Computed values

Crystal & Symmetry & Theory & Remark & Result \\
\hline
YbNiGa intermetallic & Pnma & r2SCAN meta-GGA & One compound that might be among its lowest competing phases, Yb2Ni5Ga5 (structure by analogy, space group Pm, with 36 atoms in its primitive cell), went uncalculated, so the energy above the hull may be too low & energy above hull 0.0 meV/atom \\
ZrPd4Sn intermetallic & Cmmm & r2SCAN meta-GGA & - & states at the Fermi level per eV per atom of its element (Zr 4d) 0.86; states at the Fermi level per eV per atom of its element (Pd 4d) 0.18; states at the Fermi level per eV per atom of its element (Sn 5s) 0.041; states at the Fermi level per eV per atom of its element (Sn 5p) 0.38 \\